Compound; Symmetry; Functional; Remark; Result
MgTlBiCl6; P312; rMS-RPBEl; -; "volume of the conventional unit cell 309.0 Å³; number of atoms in the cell 9"
V11Fe; #71; r²SCAN+rVV10; -; conventional cell volume (24 atoms) 306.9 Å³
YLu3Sb2Te2; #8; HISS; -; "unit cell volume 451.3 Å³; number of atoms in the cell 16"
IrTeBr; #164; r²SCAN+rVV10; -; "unit cell volume (6 atoms) 150.6 Å³; volume per atom 25.10 Å³"
Ca2TaNbO7; Cm; SevenNet-0 (machine-learned potential); -; unit-cell volume (Z = 2) 365.4 Å³
dilithium sulfide; #62; DFT (r2SCAN); -; "volume of the conventional unit cell 172.8 Å³; number of formula units Z 4"
KHo2CuO4; #164; DFT (r2SCAN); -; conventional cell volume (Z = 1) 123.1 Å³
Pb2VO4; #139; SevenNet-l3i5 (machine-learned potential); -; "cell volume 198.8 Å³; number of atoms in the cell 14"
WMo2Pt2; #107; EAM (force field); doubtful: it relaxed to a cell whose proportions differ from the given one's by over 8%; cell volume (Z = 2) 158.3 Å³
MnCo5; #123; DFT-PBEsol; doubtful; "unit-cell volume 61.57 Å³; number of formula units Z 1"
mercury(II) sulfate; #31; hybrid DFT (HSE06); -; "conventional cell volume 157.2 Å³; number of atoms in the cell 12"
Ca4Te3Se; #115; r²SCAN+rVV10; -; volume of the conventional unit cell (8 atoms) 290.2 Å³
Na2GeMoN4; #82; DFT (r2SCAN); -; "cell volume V 226.2 Å³; number of atoms in the cell 16; volume per atom 14.14 Å³"
NaCuS; P4/nmm; PET-OMat-S (machine-learned potential); -; unit-cell volume (Z = 2) 101.4 Å³
ZrSi5N8; #6; GFN1-xTB (tight binding); -; "cell volume V 168.2 Å³; number of atoms in the cell 14"
GeTa2Te6; #2; r²SCAN+rVV10; -; "volume of the conventional unit cell 1570 Å³; number of formula units Z 6"
PdCdF6; #148; PET-OMAD-S (machine-learned potential); -; "unit cell volume (hexagonal axes) 328.7 Å³; number of formula units Z 3"
Cu2Sn; #129; DFT (r2SCAN); -; "cell volume (6 atoms) 94.07 Å³; volume per atom 15.68 Å³"
TlInO2; R-3m; r²SCAN+rVV10; -; cell volume V (hexagonal axes, Z = 3) 183.8 Å³
ScTcAl2; #225; DFT (r2SCAN); -; "cell volume V 253.0 Å³; number of atoms in the cell 16"
Na3UGe2Se6; #12; r²SCAN+rVV10; -; "volume of the unit cell 583.0 Å³; number of formula units Z 2"
Mg2AuAg; #225; DFT-PBEsol; -; conventional cell volume (Z = 4) 278.3 Å³
Ba2InReO6; #225; DFT-PBE; -; "cell volume V (Z = 4) 575.6 Å³; volume per atom 14.39 Å³"
SrCuSb; #187; r²SCAN+rVV10; -; "unit cell volume 77.85 Å³; number of atoms in the cell 3; volume per atom 25.95 Å³"